DFT results

[r2SCAN] Ti25W5N29 (P4/m): volume of the conventional unit cell (59 atoms) = 571.1 Å³
[r2SCAN] LaTiS3 (Pnma): volume of the conventional unit cell (20 atoms) = 407.2 Å³
[HSE06] AuAlS2 (P42/m): volume of the conventional unit cell = 239.2 Å³, number of atoms in the cell = 8
[r2SCAN] Na2Nb4O11 (C2/m): volume of the conventional unit cell (34 atoms) = 400.9 Å³
[r2SCAN] Zr2Ir (I4/mcm): volume of the conventional unit cell = 244.4 Å³, number of atoms in the cell = 12, volume per atom = 20.37 Å³
[r2SCAN] ZnAl2S4 (I41/a): volume of the conventional unit cell = 715.7 Å³, number of atoms in the cell = 28
[r2SCAN] CuAuSbTe (R-3m): volume of the conventional unit cell (hexagonal axes, Z = 6) = 571.4 Å³, volume per atom = 23.81 Å³
[r2SCAN] Sc2HfRh5Si2 (P4/mbm): volume of the conventional unit cell = 312.8 Å³, number of atoms in the cell = 20
[PET-OMat-S (machine-learned potential)] YBi2O4I (P4/mmm): volume of the conventional unit cell = 151.3 Å³, number of atoms in the cell = 8
[PBEsol] Sr2AgGa (Amm2): volume of the conventional unit cell (8 atoms) = 241.8 Å³
[r2SCAN+rVV10] C2H8Co2O8P2 (P21/c): volume of the conventional unit cell (Z = 2) = 400.4 Å³
[HSE06] Sr3ZnNb2O9 (P-3m1): volume of the conventional unit cell = 193.8 Å³, number of atoms in the cell = 15, volume per atom = 12.92 Å³
[r2SCAN+D3(BJ)] Sr2ZnO2I2 (I4/mmm): volume of the conventional unit cell (14 atoms) = 326.8 Å³
[r2SCAN] AlB2-type CrB2 (remark: doubtful): volume of the conventional unit cell (3 atoms) = 23.61 Å³
[PET-MAD-S 1.6 (machine-learned potential)] BeS (P42/mnm): volume of the conventional unit cell = 120.2 Å³, number of formula units Z = 4
[r2SCAN] Na2Cu5S5 (R3m): volume of the conventional unit cell (hexagonal axes, Z = 3) = 614.2 Å³